Computed values

r2SCAN run on Ba2Cu2Cd2S5 (C2/m), (1 0 -1) slab, outermost layer Cd, subsurface S finished: surface energy per unit area = 0.39 J m⁻²
r2SCAN+rVV10 run on Mg3ZnTe4 (I-42m), (103) surface finished: surface energy per unit area = 0.55 J m⁻²
PBEsol run on Sr3Co2O4Cl2 (I4/mmm), (1 0 1) slab, 3.8 Å slab finished: surface energy per unit area = 0.83 J m⁻²
HSE06 run on Fr2Te3 (Cmc21), (1 1 0) slab, 13.9 Å slab finished: surface energy per unit area = 0.10 J m⁻²
r2SCAN run on MnCoB (Fmmm), (1 0 0) slab finished: surface energy per unit area = 2.55 J m⁻²
r2SCAN+rVV10 run on Th3O4S (R-3m), (10-17) surface (remark: may be polar) finished: surface energy per unit area = 1.31 J m⁻²
r2SCAN run on Ge2ClF3 (P213), (1 0 0) slab finished: surface energy per unit area = 0.10 J m⁻²
r2SCAN run on Heusler Au2ZrIn (Fm-3m), (1 1 0) slab, outermost layer Au2ZrIn, subsurface Au2ZrIn finished: surface energy per unit area = 1.14 J m⁻²
HSE06 run on Ag4CuAl3 (P2/m), (1 1 0) slab, 9.8 Å slab (remark: doubtful: it includes the strain energy of another functional's geometry) finished: surface energy per unit area = 0.80 J m⁻²
r2SCAN run on PtCu3Be4 (I4/mmm), (1 0 1) slab finished: surface energy per unit area = 1.92 J m⁻²
r2SCAN+rVV10 run on PbSnS3 (Pnma), (001) surface finished: surface energy per unit area = 0.31 J m⁻²
r2SCAN run on CaNiGe (P4/nmm), (101) surface, ending in Ge over Ni finished: surface energy per unit area = 1.10 J m⁻²